Calculated properties

BeCN2 (space group P21/c); r²SCAN; net magnetic moment per formula unit 0.00 μB
PdZnF$_6$ (space group #148); r2SCAN+rVV10; net magnetic moment per formula unit 0.00 μB